ZrO₂ (Pbca) | DFT (r2SCAN) | cell volume 320.4 Å³ | number of atoms in the cell 24 | volume per atom 13.35 Å³
LiGaO₂ (Pna2₁) | vdW-DF3-opt2 | cell volume (16 atoms) 174.1 Å³
LiBrF₆ (R-3m) | DFT (r2SCAN) (remark: doubtful: two programs disagree under PBEsol) | unit-cell volume (hexagonal axes) 383.1 Å³ | number of formula units Z 3
ThMgGa (P-62m) | DFT (r2SCAN) | volume of the unit cell 217.3 Å³ | number of formula units Z 3 | volume per atom 24.14 Å³
LiCeTeSe (R3m) | r2SCAN+rVV10 | cell volume V (hexagonal axes, 12 atoms) 333.7 Å³
Ti₃Nb (I4/mmm) | PET-OMAD-S (machine-learned potential) | cell volume (8 atoms) 134.0 Å³
Nb3Al (P4/mmm) | DFT (r2SCAN) | unit-cell volume 69.69 Å³ | number of formula units Z 1
Rh2Pt2Ni3Al7 (P4/mmm) | DFT (r2SCAN) | unit cell volume (14 atoms) 181.1 Å³ | volume per atom 12.94 Å³
CdBeZn2Se2Te2 (Cmm2) | SevenNet-0+D3(BJ) (machine-learned potential) | unit cell volume (16 atoms) 400.2 Å³ | volume per atom 25.01 Å³
PbLa₇Y₂₄O₄₈ (R-3) | hybrid DFT (HSE06) | unit cell volume (hexagonal axes, 240 atoms) 3744 Å³
Ge₃Si₁₃ (Cm) | Tersoff (force field) | unit cell volume 655.5 Å³ | number of formula units Z 2 | volume per atom 20.48 Å³
LiSc₅Zr₃N₉ (Imm2) | DFT (r2SCAN) | conventional cell volume 413.6 Å³ | number of formula units Z 2 | volume per atom 11.49 Å³
matlockite-type BaHBr | r2SCAN+rVV10 | conventional cell volume (6 atoms) 149.6 Å³
TiGeO4 (Cm) | LAK | unit-cell volume 278.7 Å³ | number of formula units Z 4 | volume per atom 11.61 Å³
zinc-blende SiGe | DFT (LDA) | conventional cell volume (8 atoms) 164.7 Å³
TaVPt₂ (P4/mmm) | TM | unit cell volume 59.81 Å³ | number of atoms in the cell 4
BaMn₂As₂ (I4/mmm) | DFT-PBE | volume of the conventional unit cell (10 atoms) 224.2 Å³ | volume per atom 22.42 Å³
Au₃Zn₂Al₂ (C2/m) | DFT (r2SCAN) | volume of the unit cell (14 atoms) 236.9 Å³ | volume per atom 16.92 Å³
Ga₄SbBi₃ (R3m) | PET-OMat-S (machine-learned potential) | cell volume (hexagonal axes) 789.2 Å³ | number of formula units Z 3
BaMgAuSi₂ (I-4m2) | r2SCAN+rVV10 | unit cell volume 217.1 Å³ | number of formula units Z 2
GdPd₃B (Pm-3m) | LDA+U | unit-cell volume (Z = 1) 76.20 Å³
Co₂WSi₃ (P-4m2) | MACE-MPA-0 (machine-learned potential) | unit cell volume 82.71 Å³ | number of atoms in the cell 6
CdSn₂Se₂Te (P3m1) | PET-OMAD-S (machine-learned potential) | volume of the unit cell 158.7 Å³ | number of formula units Z 1
BaNi₂Ge₂ (I4/mmm) | DFT (r2SCAN) | cell volume V (10 atoms) 203.0 Å³ | volume per atom 20.30 Å³
YThP₄ (Pmn2₁) | PET-OMat-S (machine-learned potential) | unit cell volume 245.3 Å³ | number of atoms in the cell 12 | volume per atom 20.44 Å³
Y₂MnCo₂Si₅ (C2/c) | DFT (r2SCAN) | unit cell volume (Z = 4) 595.2 Å³
CuAg4 (Immm) | r2SCAN+rVV10 | volume of the unit cell (Z = 2) 158.8 Å³ | volume per atom 15.88 Å³
Y₄RhTe₂Se (P2/m) | r2SCAN+rVV10 | volume of the unit cell (8 atoms) 213.0 Å³
PrSF (P4/nmm) | hybrid DFT (HSE06) | unit cell volume 108.4 Å³ | number of atoms in the cell 6
V₄CrRh (P2/m) | hybrid DFT (HSE06) | unit cell volume 76.15 Å³ | number of atoms in the cell 6
ScTc2 (Fd-3m) | DFT (r2SCAN) | volume of the conventional unit cell 403.7 Å³ | number of formula units Z 8
GeSi₉ (I-4m2) | DFT (LDA) | conventional cell volume 403.5 Å³ | number of atoms in the cell 20